Computed values

## ZrCoP [Pnma], electrons
r2SCAN + spin-orbit coupling results
remark: The undoped crystal's own electrons and holes change the coefficient by 10 μV/K or more up to 10²⁰ per cm³ at 300 K, up to 10²¹ at 600 K and up to 10²¹ at 900 K, and the second set's often at heavier doping and lower temperature too. Those values hang on the overlap, and on giving electrons and holes the same relaxation time. r2SCAN can close a real gap. HSE06 gives these bands no gap
Seebeck coefficient at 300 K and a carrier concentration of 1e+18 cm⁻³: -18 μV/K
Seebeck coefficient at 300 K and a carrier concentration of 1e+19 cm⁻³: -19 μV/K
Seebeck coefficient at 300 K and a carrier concentration of 1e+20 cm⁻³: -25 μV/K
Seebeck coefficient at 300 K and a carrier concentration of 1e+21 cm⁻³: -30 μV/K

## orthorhombic PrCoAl4 [Pmma], holes
r2SCAN + spin-orbit coupling results
remark: The undoped crystal's own electrons and holes change the coefficient by 10 μV/K or more up to 10²¹ per cm³ at 300 K, up to 10²¹ at 600 K and up to 10²¹ at 900 K, and the second set's often at heavier doping and lower temperature too. Those values, of which some even have their sign reversed, hang on the overlap, and on giving electrons and holes the same relaxation time. In the DFT code and without spin-orbit coupling, HSE06 gives these bands no gap
Seebeck coefficient at 300 K and a carrier concentration of 1e+18 cm⁻³: -8 μV/K
Seebeck coefficient at 300 K and a carrier concentration of 1e+19 cm⁻³: -8 μV/K
Seebeck coefficient at 300 K and a carrier concentration of 1e+20 cm⁻³: -6 μV/K
Seebeck coefficient at 300 K and a carrier concentration of 1e+21 cm⁻³: 8 μV/K